Within DFT-r2SCAN, Ag4Sc3Zn4 (Immm, no. 71) is found to have a unit cell volume of 390.5 Å³ and a number of formula units Z of 2.